{"formula": "hexagonal WSi2", "sg": "P6222", "xc": "r²SCAN", "conventional cell volume (Z = 3) [Å³]": 120.1}
{"formula": "bcc silver", "xc": "EAM (force field)", "conventional cell volume (2 atoms) [Å³]": 34.38}